Calculated properties

r2SCAN meta-GGA predicts that TaCr$_3$Al$_2$C$_2$ (P3m1) has a net moment of 0.00 μB/formula unit.